Computed values

When the hexagonal AlN(0001)A/β-Zr₂N₂S(0001) interface is calculated with r²SCAN+rVV10 with HSE06 band edges, the valence offset (film less substrate) is -1.97 eV and the conduction offset (film less substrate) is 2.24 eV.

We ran r²SCAN+rVV10 with HSE06 band edges on the trigonal Ho₂O₂Se(0001)/fluorite CaF₂(111) interface (remark: 4f levels left out) and found that its valence offset (film less substrate) is 4.98 eV and its conduction offset (film less substrate) is -1.55 eV.

We ran r²SCAN+rVV10 with HSE06 band edges on the γ-Bi₂MoO₆(120)/monoclinic ScAl₃N₄(010) [wurtzite (11-20)] interface and found that its valence offset (film less substrate) is -1.44 eV and its conduction offset (film less substrate) is -3.44 eV.

When the tetragonal CuInSe₂(110)/cubic CuBr(110) interface is calculated with HSE06 (remark: not checked against measurements), the valence offset (film less substrate) is 0.15 eV and the conduction offset (film less substrate) is -1.29 eV.

We ran r²SCAN+rVV10 with HSE06 band edges on the orthorhombic RbO(011)/cubic ZnSe(110) interface and found that its valence offset (film less substrate) is 1.73 eV and its conduction offset (film less substrate) is 2.89 eV.

When F-43m ZnSe(100) on P-4m2 InGaP2(001) [zincblende (100)], fit 4 is calculated with r²SCAN+rVV10 with HSE06 band edges (remark: not checked against measurements), the valence offset (film less substrate) is -0.13 eV and the conduction offset (film less substrate) is 0.43 eV.

We ran r²SCAN+rVV10 with HSE06 band edges on the anti-PbCl2-type Cs₂S(001)/tetragonal SrTiN₂(001) interface and found that its valence offset (film less substrate) is -0.89 eV and its conduction offset (film less substrate) is 0.41 eV.

We ran r²SCAN+rVV10 with HSE06 band edges on I-42m Ag2ZnSnS4(001) on Fm-3m K2O(111) and found that its valence offset (film less substrate) is -0.57 eV and its conduction offset (film less substrate) is -2.46 eV.